YF3 (space group Pm-3m) by PET-OMAD-S (machine-learned potential) -> unit cell volume 81.38 Å³, number of atoms in the cell 4
chalcopyrite CdSiAs2 (space group I-42d) by LDA -> unit cell volume (16 atoms) 368.5 Å³
ordered GaSe0.5S0.5 (space group Pmn21, no. 31) by PBEsol (remark: doubtful) -> unit cell volume 189.1 Å³, number of atoms in the cell 8, volume per atom 23.64 Å³
NbMo4Co (space group F-43m) by PBEsol (remark: not the ground state) -> unit cell volume (Z = 4) 381.0 Å³, volume per atom 15.87 Å³
YSc2Fe (space group P4/mmm, no. 123) by r²SCAN -> conventional cell volume (Z = 1) 90.88 Å³
Hg2SnSiP4 (space group I-4, no. 82) by r²SCAN -> unit cell volume 371.0 Å³, number of formula units Z 2, volume per atom 23.19 Å³
ordered GeS0.5Te0.5 (space group Cm, no. 8) by PBE -> unit cell volume (8 atoms) 201.0 Å³
KInOSe (space group Pmm2, no. 25) by MACE-MPA-0 (machine-learned potential) -> unit cell volume 105.3 Å³, number of atoms in the cell 4, volume per atom 26.32 Å³